Simulation summary

formula, method, remark, result
Zn0.4375Cd0.5625Se/Cd0.1875Mg0.8125S0.5625Se0.4375 heterostructure grown on InP(001), HSE06 with spin–orbit coupling, -, band offset CBM(Cd0.1875Mg0.8125S0.5625Se0.4375) − CBM(Zn0.4375Cd0.5625Se) 0.757 eV; band offset VBM(Zn0.4375Cd0.5625Se) − VBM(Cd0.1875Mg0.8125S0.5625Se0.4375) 0.881 eV; theoretical band gap of Zn0.4375Cd0.5625Se 1.68 eV; theoretical band gap of Cd0.1875Mg0.8125S0.5625Se0.4375 3.32 eV
β-Al0.75In0.25GaO3/β-Al0.25Ga1.75O3 on β-Al0.25Ga1.75O3(010), a dielectric-dependent hybrid with spin–orbit coupling, -, band offset CBM(β-Al0.25Ga1.75O3) − CBM(β-Al0.75In0.25GaO3) -0.250 eV; theoretical band gap of β-Al0.75In0.25GaO3 5.584 eV; theoretical band gap of β-Al0.25Ga1.75O3 5.310 eV
Al0.75Ga0.25As0.1875Sb0.8125/Al0.5625Ga0.4375As0.125Sb0.875 heterostructure grown on GaSb(110), HSE06 with spin–orbit coupling, -, band offset CBM(Al0.5625Ga0.4375As0.125Sb0.875) − CBM(Al0.75Ga0.25As0.1875Sb0.8125) -0.059 eV; band offset VBM(Al0.75Ga0.25As0.1875Sb0.8125) − VBM(Al0.5625Ga0.4375As0.125Sb0.875) -0.120 eV; theoretical band gap of Al0.75Ga0.25As0.1875Sb0.8125 1.411 eV; theoretical band gap of Al0.5625Ga0.4375As0.125Sb0.875 1.233 eV
In0.5Ga0.5Sb/In0.375Al0.375Ga0.25Sb on In0.25Al0.75Sb(001), HSE06 with spin–orbit coupling, -, band offset CBM(In0.375Al0.375Ga0.25Sb) − CBM(In0.5Ga0.5Sb) 0.369 eV; band offset VBM(In0.5Ga0.5Sb) − VBM(In0.375Al0.375Ga0.25Sb) 0.180 eV; theoretical band gap of In0.5Ga0.5Sb 0.271 eV; theoretical band gap of In0.375Al0.375Ga0.25Sb 0.820 eV
AlAs0.625Sb0.375/Al0.3125Ga0.6875As0.8125Sb0.1875 heterostructure grown on InP(001), HSE06 with spin–orbit coupling, -, band offset CBM(Al0.3125Ga0.6875As0.8125Sb0.1875) − CBM(AlAs0.625Sb0.375) -0.219 eV; band offset VBM(AlAs0.625Sb0.375) − VBM(Al0.3125Ga0.6875As0.8125Sb0.1875) -0.229 eV; theoretical band gap of AlAs0.625Sb0.375 1.523 eV; theoretical band gap of Al0.3125Ga0.6875As0.8125Sb0.1875 1.075 eV
Ge/AlAs0.4375P0.5625 heterostructure grown on GaAs(110), HSE06 with spin–orbit coupling, this method failed a lab check: barrier for electrons, band offset CBM(AlAs0.4375P0.5625) − CBM(Ge) -0.154 eV
In0.375Ga0.625As0.875Sb0.125/In0.25Al0.75As0.5Sb0.5 on In0.25Al0.75As0.5Sb0.5(001), HSE06 with spin–orbit coupling, -, band offset CBM(In0.25Al0.75As0.5Sb0.5) − CBM(In0.375Ga0.625As0.875Sb0.125) 1.05 eV; theoretical band gap of In0.25Al0.75As0.5Sb0.5 1.53 eV
In0.8125Ga0.1875P/InAs0.3125P0.6875 heterostructure grown on InP(001), HSE06 with spin–orbit coupling, -, band offset CBM(InAs0.3125P0.6875) − CBM(In0.8125Ga0.1875P) -0.208 eV; band offset VBM(In0.8125Ga0.1875P) − VBM(InAs0.3125P0.6875) -0.140 eV; theoretical band gap of In0.8125Ga0.1875P 1.368 eV; theoretical band gap of InAs0.3125P0.6875 1.020 eV